We ran r²SCAN on Bi2Tc2O7 (space group Ima2) and found that its crystal density is 8.20 g/cc, its formation energy ΔE_cp relative to the most competing phases is 17 meV/atom and its cohesive energy of the solid is 4.86 eV per atom.
When NbSe5 (space group Cmcm, no. 63) is calculated with r²SCAN+D4, the crystal density is 5.36 g/cc, the formation energy ΔE_cp relative to the most competing phases is 66 meV/atom and the density of states at the Fermi energy is 0.24 per eV per atom.
We ran GGA-PBEsol on TiVTaC3 (space group Imm2, no. 44) and found that its crystal density is 8.823 g/cc, its mean nearest-neighbor separation is 2.122 Å, its cell parameter a is 3.039 Å, its b-axis length is 4.304 Å, its unit cell dimension c is 9.087 Å and its mean distance between the vanadium site and the 6 closest atoms is 2.129 Å.
When SrGeO2 (space group Cmcm) is calculated with r²SCAN, the crystal density is 3.74 g/cc, the formation energy ΔE_cp relative to the most competing phases is 258 meV/atom and the cohesive energy of the solid is 4.98 eV per atom.